When HfZr2Au in P4/mmm, no. 123 is calculated with r2SCAN meta-GGA, the energy above hull is 36 meV/atom, the cohesive energy is 5.62 eV/atom, the states at Fermi level is 0.68 per eV per atom, the unenhanced Sommerfeld coefficient is 6.40 mJ/(mol K²), the density is 10.88 g/cm³ and the formation energy with spin-orbit coupling is -0.346 eV/atom.